Q: What does r²SCAN give for InPd4Ca5 (space group P4/mmm)?
A: The elastic modulus c11 is 83.8 GPa, the elastic modulus c12 is 38.0 GPa, the elastic modulus c13 is 47.8 GPa, the elastic modulus c33 is 58.6 GPa, the elastic modulus c44 is 26.7 GPa and the elastic modulus c66 is 30.9 GPa.

Task: estimate the r²SCAN result for TaSnO3 (space group C2).
Answer: elastic modulus c46 -0.2 GPa

Task: estimate the r²SCAN result for ReLi5O6 (space group C2/m).
Answer: elastic modulus c11 198 GPa, elastic modulus c12 47.0 GPa, elastic modulus c13 29.7 GPa, elastic modulus c22 213 GPa, elastic modulus c23 29.3 GPa and elastic modulus c33 225 GPa

Q: What does r²SCAN+rVV10 give for Ag2Ba2AsP (space group P-6m2)?
A: The elastic modulus c11 is 121 GPa, the elastic modulus c12 is 38.5 GPa, the elastic modulus c13 is 30.2 GPa, the elastic modulus c33 is 77.1 GPa and the elastic modulus c44 is 32.6 GPa.